{"compound": "trigonal La2O3(0001) deposited on Ac2O3(0001), fit 2", "method": "r2SCAN+rVV10", "ideal work of separation (W_sep) [J/m2]": 2.12, "minimum distance across the interface d_min [angstrom]": 2.39, "interface dipole potential step ΔV [eV]": 0.000234}
{"compound": "MgO(100) deposited on rhombohedral GeTe(11-20), fit 2", "method": "r2SCAN+rVV10", "ideal work of separation (W_sep) [J/m2]": 0.339, "minimum distance across the interface d_min [angstrom]": 3.28, "interface dipole potential step ΔV [eV]": -0.319}
{"compound": "Na(111) deposited on TaNi3(100)", "method": "r2SCAN+rVV10", "ideal work of separation (W_sep) [J/m2]": 1.52, "minimum distance across the interface d_min [angstrom]": 2.59, "ΔΦ (Na relative to TaNi3) [eV]": -2.33}
{"compound": "I4/mmm In(101) on I4/mmm Bi2O2Se(112)", "method": "r2SCAN+rVV10", "remark": "this method failed a lab check: work of separation", "ideal work of separation (W_sep) [J/m2]": 0.785}
{"compound": "P-3m1 PtS2(0001) on P-3m1 MgCl2(0001)", "method": "r2SCAN+rVV10", "ideal work of separation (W_sep) [J/m2]": 0.25, "minimum distance across the interface d_min [angstrom]": 3.65, "interface dipole potential step ΔV [eV]": 0.19}
{"compound": "Cu(111) deposited on Ca2V2O7(001)", "method": "r2SCAN+rVV10", "remark": "this method failed a lab check: work of separation", "ideal work of separation (W_sep) [J/m2]": 0.900}
{"compound": "Zn(0001) deposited on Cu2SnTe3(010)", "method": "r2SCAN+rVV10", "ideal work of separation (W_sep) [J/m2]": 0.54, "minimum distance across the interface d_min [angstrom]": 2.54, "ΔΦ (Zn relative to Cu2SnTe3) [eV]": -0.32}
{"compound": "NdS(100) deposited on YPtSb(100)", "method": "r2SCAN+rVV10", "remark": "this method failed a lab check: work of separation", "ideal work of separation (W_sep) [J/m2]": 1.11}
{"compound": "Cs2PtCl6(111) deposited on CrGeTe3(0001)", "method": "r2SCAN+rVV10", "ideal work of separation (W_sep) [J/m2]": 0.22, "minimum distance across the interface d_min [angstrom]": 3.77, "interface dipole potential step ΔV [eV]": -0.38}
{"compound": "Cmcm NbB(010) on P63mc CdS(10-10)", "method": "r2SCAN+rVV10", "remark": "this method failed a lab check: work of separation", "ideal work of separation (W_sep) [J/m2]": 2.05}
{"compound": "KH(100) deposited on Ta3N5(001)", "method": "r2SCAN+rVV10", "ideal work of separation (W_sep) [J/m2]": 1.43, "minimum distance across the interface d_min [angstrom]": 1.84, "interface dipole potential step ΔV [eV]": -2.17}
{"compound": "TiC(100) deposited on ZrB2(10-11)", "method": "r2SCAN+rVV10", "ideal work of separation (W_sep) [J/m2]": 2.89, "minimum distance across the interface d_min [angstrom]": 1.63, "ΔΦ (TiC relative to ZrB2) [eV]": 0.40}
{"compound": "P-6m2 ZrTe(10-10) on I4/mmm TiAl3(001)", "method": "r2SCAN+rVV10", "ideal work of separation (W_sep) [J/m2]": 1.99, "minimum distance across the interface d_min [angstrom]": 2.84, "ΔΦ (ZrTe relative to TiAl3) [eV]": 0.27}
{"compound": "InSe(0001) [P6_3/mmc] deposited on trigonal La2O3(0001), fit 3", "method": "r2SCAN+rVV10", "ideal work of separation (W_sep) [J/m2]": 0.297, "minimum distance across the interface d_min [angstrom]": 3.14, "interface dipole potential step ΔV [eV]": 0.0360}
{"compound": "ZnTe(100) deposited on SrMg2As2(10-11)", "method": "r2SCAN+rVV10", "ideal work of separation (W_sep) [J/m2]": 0.713, "minimum distance across the interface d_min [angstrom]": 2.42, "interface dipole potential step ΔV [eV]": 1.23}
{"compound": "Bi4Si3O12(100) deposited on PtS(101)", "method": "r2SCAN+rVV10", "ideal work of separation (W_sep) [J/m2]": 1.05, "minimum distance across the interface d_min [angstrom]": 2.03, "interface dipole potential step ΔV [eV]": -0.560}
{"compound": "P63/mmc Tm(0001) on 4H SiC(0001)B, fit 2", "method": "r2SCAN+rVV10", "remark": "this method failed a lab check: work of separation", "ideal work of separation (W_sep) [J/m2]": 4.95}
{"compound": "BaSiN2(010) deposited on Gd2O3(110)", "method": "r2SCAN+rVV10", "ideal work of separation (W_sep) [J/m2]": 0.861, "minimum distance across the interface d_min [angstrom]": 2.56, "interface dipole potential step ΔV [eV]": -1.13}
{"compound": "Immm Na2PtO2(011) on Cmc21 Cs2Se3(110)", "method": "r2SCAN+rVV10", "ideal work of separation (W_sep) [J/m2]": 0.401, "minimum distance across the interface d_min [angstrom]": 2.78, "interface dipole potential step ΔV [eV]": -0.705}
{"compound": "SrTiO3(100) deposited on AlInN2(100) [wurtzite (11-20)]", "method": "r2SCAN+rVV10", "ideal work of separation (W_sep) [J/m2]": 2.90, "minimum distance across the interface d_min [angstrom]": 1.97, "interface dipole potential step ΔV [eV]": 0.338}
{"compound": "Ir4Si5(001) deposited on YCuO2(11-20), fit 2", "method": "r2SCAN+rVV10", "remark": "this method failed a lab check: work of separation", "ideal work of separation (W_sep) [J/m2]": 2.18}
{"compound": "Fe2B(001) deposited on TiGa3(112)", "method": "r2SCAN+rVV10", "ideal work of separation (W_sep) [J/m2]": 3.62, "minimum distance across the interface d_min [angstrom]": 2.20, "ΔΦ (Fe2B relative to TiGa3) [eV]": 1.37}
{"compound": "WS2(0001) deposited on ScVO4(101)", "method": "r2SCAN+rVV10", "ideal work of separation (W_sep) [J/m2]": 0.39, "minimum distance across the interface d_min [angstrom]": 2.96, "interface dipole potential step ΔV [eV]": -0.16}
{"compound": "W2C(101) deposited on Ni3Sn4(20-1)", "method": "r2SCAN+rVV10", "ideal work of separation (W_sep) [J/m2]": 3.26, "minimum distance across the interface d_min [angstrom]": 2.01, "ΔΦ (W2C relative to Ni3Sn4) [eV]": 0.08}